DFT results

formula & symmetry & functional & result \\
\hline
CsAg$_{2}$MoBr$_{8}$ & P$\bar{1}$ & r2SCAN+U+rVV10 & magnetisation 0.091 T \\
K$_{2}$Cu$_{5}$(OH)$_{4}$Cl$_{8}$·2H$_{2}$O & Pc & DFT-r2SCAN & magnetisation 0.026 T \\
Y$_{2}$Mg$_{3}$Ag & Pmm2 & DFT-r2SCAN & magnetisation 0.035 T; spin polarisation at Fermi level 15 % \\
SrInPuCl$_{6}$ & P$\bar{3}$1c & r2SCAN+U & magnetisation 0.19 T \\
Rb$_{3}$Li$_{2}$NpCl$_{9}$ & P$\bar{3}$m1 & r2SCAN+rVV10 & magnetisation 0.086 T \\
YScRuO$_{6}$ & P$\bar{3}$1c & DFT-r2SCAN & magnetisation 0.21 T; spin polarisation at Fermi level 100 % \\
MnPd$_{4}$Au$_{4}$ & I4/mmm & DFT-r2SCAN & magnetisation 0.39 T; spin polarisation at Fermi level -11 % \\
ZnV$_{3}$O$_{8}$ & Iba2 & r2SCAN+U & magnetisation 0.079 T \\